First-principles data

* (10-14)-oriented CoAgF3 surface [#167], terminated by F over AgCoF: r2SCAN+U isotropic surface stress f (tensile positive) 0.7 N/m
* ordered Hf0.2Zr0.8N [#87]: r2SCAN cell volume per atom 12.0 Å³/atom
* Ba3RhCu [P21/m]: r2SCAN (remark: metallic, and in good metals electrons carry most of the heat) B/G 1.90, longitudinal wave speed cL 2.35 km s⁻¹, transverse sound velocity 1.31 km s⁻¹, average sound velocity 1.46 km s⁻¹, TD 130 K, minimum lattice thermal conductivity 0.25 W/mK
* Be2Ni [#139]: r2SCAN (remark: the magnetic order is undecided) maximum on-site magnetic moment 0.38 μ_B, magnetization 0.17 T, abs((N_↑ − N_↓)/(N_↑ + N_↓)) at EF 7 %, energetic preference for ferromagnetism over the lowest-lying alternative ordering 5 meV per magnetic atom
* NbCrBa2O6 [#194]: r2SCAN+U mean force-constant self-term for Ba 111 N/m, mean force-constant self-term for Cr 349 N/m, mean force-constant self-term for Nb 446 N/m, mean force-constant self-term for O 181 N/m
* AuKPTe3 [#12]: r2SCAN+rVV10 mean net atomic charge of K from Bader analysis 0.83 e, mean net atomic charge of Au from Bader analysis -0.28 e, mean net atomic charge of P from Bader analysis -0.19 e, mean net atomic charge of Te from Bader analysis -0.12 e
* RbMnSbCl6 [P312]: r2SCAN+U+rVV10 shifted to the HSE06 gap static refractive index n(0) 1.85, high-frequency relative permittivity 3.44, index of refraction n for 589 nm light 1.92, Δn(λ → ∞) 0.043, 589 nm birefringence 0.052, νd 18
* Ir3Rh3V2 [#38]: r2SCAN free-carrier plasma energy without interband screening 4.85 eV, minimum unscreened plasma energy over polarizations 4.71 eV, solar absorptivity of the opaque material 33 %, daylight transmittance of a 10 nm film 6 %, hyperbolic bandwidth 0.00 eV, average interband ε₂ between 800 and 2500 nm 47
* TiRh2In [Fm-3m]: PBEsol+D3(BJ)-ATM min. optical phonon freq. at Γ (imag. as negative) 152.8 1/cm
* Zn3SeS2 [#9]: r2SCAN stiffness coefficient c44 29.5 GPa, stiffness coefficient c55 29.3 GPa, stiffness coefficient c66 38.2 GPa, stiffness coefficient c15 12.4 GPa, stiffness coefficient c25 -12.4 GPa, stiffness coefficient c35 -0.1 GPa
* breathing pyrochlore Cr4InCuS8: r2SCAN+SOC orbital moment of Cu for c-axis magnetisation 0.002 μ_B, Cu orbital moment for magnetization along the a axis 0.002 μ_B
* MnCs2Cl4F2 [#139]: r2SCAN+U+rVV10 net spin moment 0.00 μB per atom